EuPdGe3 (space group I4mm) was studied in N12, where its conventional cell volume equals 194.1 Å³, its number of formula units Z equals 2 and its volume per atom equals 19.41 Å³.
Within r2SCAN meta-GGA, NaCuAsO4 (space group No. 14) is found to have a conventional cell volume of 670.9 Å³, a number of formula units Z of 8 and a volume per atom of 11.98 Å³.
Within optB88-vdW, AlN (space group F-43m) is found to have a conventional cell volume (Z = 4) of 84.69 Å³.
Within r2SCAN+rVV10, Sc4N (space group No. 15) is found to have a conventional cell volume of 393.2 Å³ and a number of atoms in the cell of 20.
Within r2SCAN meta-GGA, BiOF (space group No. 91) is found to have a conventional cell volume (12 atoms) of 241.3 Å³.
Within r2SCAN meta-GGA, Sc2Ni2Te (space group No. 187) is found to have a conventional cell volume of 96.68 Å³ and a number of formula units Z of 1.
Within SevenNet-0 (machine-learned potential), TiVInC (space group No. 186) is found to have a conventional cell volume of 113.1 Å³ and a number of formula units Z of 2.
Within DFT (PBE), Al3As2Sb (space group No. 119) is found to have a conventional cell volume of 307.6 Å³, a number of formula units Z of 2 and a volume per atom of 25.63 Å³.
Within r2SCAN meta-GGA, ZrNbN2 (space group R-3m) is found to have a conventional cell volume (hexagonal axes) of 136.3 Å³, a number of atoms in the cell of 12 and a volume per atom of 11.36 Å³.
C12H17PS (space group No. 1) was studied in r2SCAN+rVV10, where its conventional cell volume (Z = 2) equals 595.8 Å³.
MgHgZnS3 (space group No. 44) was studied in DFT (PBEsol), where its conventional cell volume (12 atoms) equals 267.8 Å³.
Within PET-OMat-S (machine-learned potential), SnSi9 (space group R3m) is found to have a conventional cell volume (hexagonal axes) of 652.0 Å³ and a number of formula units Z of 3.
Within PBE+D3(BJ), Bi2Sb2Se3Te2S (space group No. 8) is found to have a conventional cell volume of 574.5 Å³, a number of formula units Z of 2 and a volume per atom of 28.73 Å³.
Within HSE06 hybrid DFT, V2AlC MAX phase (space group No. 194) is found to have a conventional cell volume (Z = 2) of 92.55 Å³.
Tc5ZnGa3Si6 (space group No. 8) was studied in r2SCAN meta-GGA, where its conventional cell volume (30 atoms) equals 397.8 Å³.
LiNbPtZn (space group No. 216) was studied in DFT-LDA, where its conventional cell volume (16 atoms) equals 222.8 Å³.
Gd3Pd3Cd2Sn (space group No. 38) was studied in PET-OMat-S (machine-learned potential), where its conventional cell volume (18 atoms) equals 407.8 Å³.
ZnCd5Te6 (space group P31m) was studied in DFT (PBEsol), where its conventional cell volume (12 atoms) equals 397.5 Å³ and its volume per atom equals 33.13 Å³.
Within r2SCAN meta-GGA, Ir2Rh3Al5 (space group No. 123) is found to have a conventional cell volume (Z = 1) of 132.8 Å³.
InGaAs2 (space group No. 1) was studied in DFT (PBE), where its conventional cell volume equals 319.0 Å³, its number of formula units Z equals 3 and its volume per atom equals 26.58 Å³.
TlSiTe2 (space group No. 14) was studied in r2SCAN meta-GGA, where its conventional cell volume equals 586.6 Å³ and its number of atoms in the cell equals 16.
β-FeB (space group Pnma) was studied in DFT (PBE), where its conventional cell volume equals 63.55 Å³ and its number of atoms in the cell equals 8.
Within rVV10, alpha-GeSe (space group No. 62) is found to have a conventional cell volume (8 atoms) of 199.6 Å³.
Within DFT-LDA, YCrFeCoC (space group No. 47) is found to have a conventional cell volume of 58.12 Å³ and a number of atoms in the cell of 5.
Within rigid-ion Morse (force field), SnGeSi4O12 (space group No. 5) is found to have a conventional cell volume of 509.3 Å³, a number of atoms in the cell of 36 and a volume per atom of 14.15 Å³.
Zr4Ta2SiC4 (space group C2/m) was studied in MACE-MPA-0 (machine-learned potential), where its conventional cell volume equals 318.0 Å³, its number of formula units Z equals 2 and its volume per atom equals 14.45 Å³.
Within PET-MAD-S 1.6 (machine-learned potential), TiSiC2 (space group No. 26) is found to have a conventional cell volume of 90.06 Å³ and a number of formula units Z of 2.
Within r2SCAN meta-GGA, Y2Ni4SnSi3 (space group Amm2) is found to have a conventional cell volume of 318.9 Å³ and a number of atoms in the cell of 20.
MgPb3I8 (space group No. 10) was studied in PET-MAD-S 1.6+D3(BJ) (machine-learned potential), where its conventional cell volume (12 atoms) equals 485.6 Å³ and its volume per atom equals 40.46 Å³.
Within DFT-LDA, ordered Sn0.25Ge0.75Se (space group No. 6) is found to have a conventional cell volume (8 atoms) of 182.0 Å³.
MnCoBi3 (space group Cmmm) was studied in DFT (PBEsol), where its conventional cell volume (20 atoms) equals 456.9 Å³.
Within WC, LiAlS2 (space group No. 156) is found to have a conventional cell volume (4 atoms) of 78.58 Å³.